r²SCAN+rVV10 predicts that C12H16F4O4 (P-1, No. 2) has a C–H nearest-neighbor distance of 1.09 Å, a C–O nearest-neighbor distance of 1.21 Å, a C–F nearest-neighbor distance of 1.37 Å and a NN C–C separation of 1.52 Å.
r2SCAN predicts that Hf2AuAl3 (R-3m) has a reflectivity for light of wavelength 450 nm of 47 %, a reflectivity for light of wavelength 550 nm of 54 %, a reflectivity for light of wavelength 633 nm of 53 % and a reflectivity for light of wavelength 650 nm of 53 %.
r2SCAN gives SrCaAgSb (F-43m, No. 216) a V/N of 29.1 Å³/atom.
r2SCAN gives CaBeSbH (P3m1, No. 156) a hull distance of 0.0 meV atom⁻¹, an E_coh per atom of 3.37 eV per atom, a calculated density of 4.12 g cm⁻³ and a formation energy with SOC of -0.674 eV per atom.
r2SCAN gives YZrCo6B4 (Pmmm) a magnetic polarization J of 0.025 T and a spin polarization P at the Fermi energy of 15 %.
r²SCAN+rVV10 gives VWSe4 (P-6m2, No. 187) a calculated fundamental gap including spin–orbit effects of 0.00 eV.
r²SCAN+U predicts that BiMnAlO5 (Pbam, No. 55) has a modulus of the manganese nuclear quadrupole coupling e²Qq/h of 23.2 MHz, a highest nuclear quadrupole resonance frequency of manganese of 6.91 MHz, an electric field gradient (EFG) Vzz at aluminum nuclei of 2.28 ×10²¹ V/m², an EFG asymmetry (Al) of 0.22, a modulus of the aluminum nuclear quadrupole coupling e²Qq/h of 8.08 MHz and a highest nuclear quadrupole resonance frequency of aluminum of 2.40 MHz.
r2SCAN gives Tl3Ga9O2S13 (P-6, No. 174) an in-plane (ab) hole effective mass of 2.2 m_e and a hole eff. mass (c direction) of 6.2 m_e.